First-principles data

| formula | symmetry | functional | result | observed |
|---|---|---|---|---|
| Hf₆CrSn₂ | No. 189 | r2SCAN | lattice constant a 7.885 Å; lattice constant c 3.483 Å; density 12.05 g/cm³; mean distance to the nearest neighbour 2.821 Å; shortest distance from Cr to its first shell of neighbours 2.599 Å; longest distance from Cr to its first shell of neighbours 2.599 Å | - |
| Cu₁₂Sb₄S₁₃ tetrahedrite | - | vdW-DF-cx | lattice constant a 10.232 Å | a = 10.327 Å (tetrahedrite) |
| HfMnIrRh | No. 216 | r2SCAN | lattice constant a 6.316 Å; density 13.94 g/cm³; mean distance to the nearest neighbour 2.735 Å | - |
| Y5Sn3 | P63/mcm | rVV10 | lattice constant a 9.005 Å; lattice constant c 6.586 Å | a = 8.902, c = 6.536 Å (precipitate in Ti alloy) |